crystal; space group; method; cell volume V [Å³]; number of atoms in the cell; volume per atom [Å³]
Ba1 Bi1 Mn1 P1; #139; GGA-PBE; 440.9; 16; 27.56